PET-OMat-S (machine-learned potential) gives AlAsGa$_2$Sb$_2$ [No. 44] a cell volume V (12 atoms) of 333.2 Å³.
r2SCAN meta-GGA gives Ca$_3$Sb [No. 62] a cell volume of 562.6 Å³, a number of formula units Z of 4 and a volume per atom of 35.16 Å³.
r2SCAN meta-GGA gives Y2Cu4Ga3Si [P-4m2] a volume of the unit cell of 164.9 Å³ and a number of atoms in the cell of 10.
r2SCAN meta-GGA gives Au$_2$Cd$_3$Ho$_3$Rh [No. 189] a unit cell volume of 194.8 Å³, a number of formula units Z of 1 and a volume per atom of 21.64 Å³.
PET-OMat-S (machine-learned potential) gives Au$_3$Mg$_4$Ru [No. 123] a volume of the unit cell (8 atoms) of 138.5 Å³ and a volume per atom of 17.32 Å³.
HSE06+D3 gives Al$_4$S$_4$SeTe [No. 8] a unit cell volume of 459.2 Å³ and a number of formula units Z of 2.
rev-vdW-DF2 predicts that SeZn [No. 164] has a volume of the unit cell of 94.10 Å³ and a number of atoms in the cell of 4.
DFT (PBEsol) predicts that ZnZr4N6 [C2/m] has a unit cell volume (Z = 2) of 282.5 Å³.
r2SCAN+rVV10 gives Cu$_4$PtTi$_5$ [No. 123] a unit cell volume of 145.0 Å³ and a number of atoms in the cell of 10.
PET-OMat-S (machine-learned potential) gives Ga$_3$Sr [No. 166] a unit cell volume (hexagonal axes, Z = 3) of 294.9 Å³.
r2SCAN meta-GGA predicts that CoCuNb$_2$ [No. 139] has a cell volume (16 atoms) of 230.4 Å³.
DFT (PBEsol) gives ZrNbPt2 [Amm2] a unit cell volume of 137.3 Å³, a number of formula units Z of 2 and a volume per atom of 17.16 Å³.
GFN1-xTB (tight binding) predicts that HgPb$_3$Te$_4$ [No. 166] has a volume of the conventional unit cell (hexagonal axes) of 706.4 Å³ and a number of atoms in the cell of 24.
r2SCAN meta-GGA gives SrPtF6 [R-3] a volume of the unit cell (hexagonal axes) of 307.4 Å³, a number of atoms in the cell of 24 and a volume per atom of 12.81 Å³.
rev-vdW-DF2 gives CPbSiSn [No. 156] a cell volume V (Z = 3) of 242.4 Å³ and a volume per atom of 20.20 Å³.
r2SCAN meta-GGA predicts that F$_6$GeTl$_2$ [No. 164] has a unit cell volume of 141.6 Å³ and a number of atoms in the cell of 9.
DFT (PBEsol) predicts that In$_2$K [No. 74] has a unit cell volume (12 atoms) of 372.2 Å³.
DFT (PBEsol) predicts that MgBe2P2 [P-3m1] has a conventional cell volume of 70.39 Å³ and a number of formula units Z of 1.
DFT (PBE) predicts that As$_2$GaIn [No. 160] has a volume of the conventional unit cell (hexagonal axes) of 640.7 Å³ and a number of formula units Z of 6.
r2SCAN meta-GGA gives As$_4$CaMg$_5$ [No. 164] a volume of the conventional unit cell of 221.9 Å³ and a number of atoms in the cell of 10.
PBE+D3(BJ) predicts that Al$_3$Ge [No. 194] has a unit cell volume (8 atoms) of 132.1 Å³.
r2SCAN meta-GGA predicts that Hf$_3$Sn [No. 221] has a unit cell volume of 86.15 Å³ and a number of atoms in the cell of 4.
r2SCAN+D3 predicts that cubic Laves phase Fe$_2$Zr has a volume of the unit cell (24 atoms) of 352.3 Å³ and a volume per atom of 14.68 Å³.
r2SCAN+rVV10 gives Ti(NH$_3$)$_2$(CH$_4$)F$_4$·H$_2$O [No. 1] a unit cell volume (21 atoms) of 188.8 Å³.
r2SCAN meta-GGA gives LiNbIr6 [P-6m2] a cell volume V of 114.3 Å³ and a number of formula units Z of 1.
MS-B86bl gives Al$_2$GaP$_3$ [No. 119] a unit cell volume (12 atoms) of 249.4 Å³.
r2SCAN meta-GGA predicts that CoCuLa [No. 14] has a cell volume of 228.7 Å³ and a number of formula units Z of 4.
DFT (PBE) gives TmLaMn2Ag4 [Cmcm] a volume of the unit cell (32 atoms) of 704.0 Å³ and a volume per atom of 22.00 Å³.
r2SCAN meta-GGA gives CuP$_2$ [No. 14] a cell volume V (12 atoms) of 191.8 Å³ and a volume per atom of 15.98 Å³.
r2SCAN meta-GGA predicts that AlO$_4$Sb [No. 4] has a conventional cell volume of 230.0 Å³ and a number of atoms in the cell of 12.
DFT-LDA gives Ti2O3 [R-3c] a volume of the unit cell (hexagonal axes) of 298.5 Å³ and a number of atoms in the cell of 30.
r2SCAN meta-GGA predicts that HfNa$_2$O$_6$Te [No. 148] has a volume of the unit cell (hexagonal axes) of 356.1 Å³, a number of atoms in the cell of 30 and a volume per atom of 11.87 Å³.